Crystal; Space group; System; Method; Remark; Result; measured
F4̄3m InSb(100) deposited on P2₁/c Ag₂SiS₃(001); -; -; r2SCAN+rVV10; -; "work of separation 0.89 J/m²; shortest distance across 2.65 Å; interface dipole -0.11 eV"; -
amorphous Al0.8Lu0.2O1.5 on 4H-SiC; -; -; r2SCAN with hybrid band edges; a learned potential made the glass; hole barrier 2.686 eV; -
V₂Ru₃As₂; R3m; -; r2SCAN; -; bulk modulus 206 GPa; -
K₄ScPu₃Te₈; R3̄m; -; r2SCAN+rVV10; -; hole mass (in the ab plane) 37 m_e; -
Y₆Al₂Sn; Immm; -; r2SCAN; -; volume 28.4 Å³/atom; -
(111̄) baddeleyite-type NbON surface; -; -; r2SCAN+rVV10; -; surface ionization energy 6.57 eV; -
Sc3P2Te; P-3m1; -; r2SCAN; -; "interband ε2 (3 eV) 12; interband ε2 (5 eV) 9.6"; -
LaO(NO₃); Pcca; (010) slab; HSE06, with the vacuum from r2SCAN; -; "surface ionisation energy by HSE06 at the most stable face 9.18 eV; surface electron affinity by HSE06 4.42 eV"; -
PN₂H; P2₁2₁2₁; holes in the valence band; r2SCAN + spin-orbit coupling; -; "highest power factor over relaxation time (300 K) 5.1 ×10¹⁰ W/(m K² s); highest power factor over relaxation time (600 K) 13 ×10¹⁰ W/(m K² s); highest power factor over relaxation time (900 K) 23 ×10¹⁰ W/(m K² s)"; -
Na₂LiP; P6₃/mmc; -; r2SCAN; -; "energy above hull 0.0 meV/atom; cohesive energy 2.36 eV/atom; density 1.74 g/cm³"; -
Cr₂O₃; R3̄; -; HSE06; -; sizes of the largest moments within atomic spheres (Cr) 2.46 μB; Cr2O3 (corundum, R-3c): ordered moment = 2.76 μB (for Cr, extrapolated to 0 K)
Th(SO₄)(OH)₂; Pnma; -; r2SCAN; -; "elastic constant (C11) 70.4 GPa; elastic constant (C12) 43.7 GPa; elastic constant (C13) 24.7 GPa; elastic constant (C22) 118 GPa; elastic constant (C23) 53.8 GPa; elastic constant (C33) 77.9 GPa"; -
Pt2CuZn5; I4/mmm; -; r2SCAN; -; "field gradient Vzz (Cu) -4.13 ×10²¹ V/m²; field gradient's asymmetry (Cu) 0.00; quadrupole coupling size (Cu) 21.9 MHz; highest NQR line (Cu) 11.0 MHz"; -
YbFe₂O₄; R3̄m; -; PBEsol; doubtful; net magnetic moment 1.09 μB/atom; -
Y₃PTe₂; C2/m; -; r2SCAN+rVV10; -; elastic constant (C46) 22.1 GPa; -
Cs₃USe₄; P2/c; -; HSE06; -; calculated band gap 1.98 eV; -
NaCdPO₄; Pnma; -; r2SCAN; -; calculated least direct gap 3.75 eV; -
SrLaMgIn; P4mm; -; r2SCAN; -; "field gradient Vzz (Sr) -1.65 ×10²¹ V/m²; field gradient's asymmetry (Sr) 0.00; quadrupole coupling size (Sr) 12.2 MHz; highest NQR line (Sr) 2.03 MHz; field gradient Vzz (La) 4.43 ×10²¹ V/m²; field gradient's asymmetry (La) 0.00"; -
BaPt₂Al₅; Immm; -; r2SCAN; -; phonon energy below which half of the resistivity at 77 K lies 6.5 meV; -
amorphous HfO₁.₁₉₅N₀.₅₃₇; -; -; r2SCAN+rVV10; a learned potential made the glass; "mean Born charge (Hf) 4.93 e; mean Born charge (N) -3.25 e; mean Born charge (O) -2.67 e"; -
RbKCuBr₄; P2₁/m; -; r2SCAN+U+rVV10; -; "nearest neighbours (Cu–Br) 2.35 Å; nearest neighbours (K–Br) 3.23 Å; nearest neighbours (Rb–Br) 3.42 Å"; -
Ba₂Sn₂Sb₂P; C2/m; -; r2SCAN+rVV10; -; "reflectance (450 nm) 50 %; reflectance (550 nm) 41 %; reflectance (633 nm) 41 %; reflectance (650 nm) 41 %"; -
Fm-3m Ir(111) on R-3c LaAlO3(0001), fit 3; -; -; r2SCAN+rVV10; -; "shortest distance across 2.13 Å; interface dipole 2.11 eV"; -
Cu₃FeCmTi₃O₁₂; R3̄; -; HSE06; -; "sizes of the largest moments within atomic spheres (Cm) 6.64 μB; sizes of the largest moments within atomic spheres (Fe) 4.05 μB; sizes of the largest moments within atomic spheres (Cu) 0.73 μB"; -
KAg2SbSe4; I-42m; neutral Se vacancy, 32-atom cell; CAM-B3LYP; doubtful; calculated widest gap near the Fermi level 3.571 eV; -
LiTi₃S₆; P3̄m1; -; r2SCAN+rVV10; -; "width of hyperbolic range 0.04 eV; mean interband ε2 from 800 to 2500 nm 4.9"; -
SrCd(OH)₂Cl₂; P3m1; -; HSE06; -; calculated band gap 4.74 eV; -
Co₃Ga₂; I4/mmm; double counting: fixed, bands: pbesol, kelvin: 600; PBEsol+DMFT at 600 K with a fixed double counting; -; magnetic ions' share of the states at the poorer edge of the gap by DMFT, taken as 0 if there is no gap or a wide band sets it 0.00 %; -
Pd₄AgAuSn₂; P4/mmm; 1 + 1 superlattice; SCAN; -; calculated band gap 0.00 eV; -
La₂Pt₄InAl₃; P4̄m2; -; r2SCAN; metallic, and in good metals electrons carry most of the heat; "bulk over shear modulus 7.85; longitudinal sound speed 3.71 km/s; transverse sound speed 1.22 km/s; mean sound speed 1.39 km/s; Debye temperature 152 K; minimum lattice thermal conductivity 0.46 W/(m K)"; -
TiZnAl₂; P4/mmm; -; r2SCAN; -; mean interband ε2 from 800 to 2500 nm 14; -
Y₆Si₂SbTe₃; P1̄; neutral vacant tellurium site (Va_Te) (site 2 of 2), 36-atom cell; r2SCAN; -; "mean outward shift of the defect site's first shell of neighbours 0.005 Å; largest shift of a host atom 0.038 Å"; -